DFT-r2SCAN predicts that FeTa6W5 (Immm, #71) has a volume of the conventional unit cell of 394.6 Å³ and a number of formula units Z of 2.
r²SCAN+D3(BJ) predicts that F6NNbO2 (C2/m, #12) (remark: doubtful) has a conventional cell volume of 264.0 Å³, a number of atoms in the cell of 20 and a volume per atom of 13.20 Å³.
DFT-r2SCAN predicts that Zn3SeTe2 (C2/c) has a volume of the unit cell (24 atoms) of 542.0 Å³.
DFT-PBEsol gives MgO2Zn (P3m1, #156) a unit-cell volume (4 atoms) of 47.32 Å³.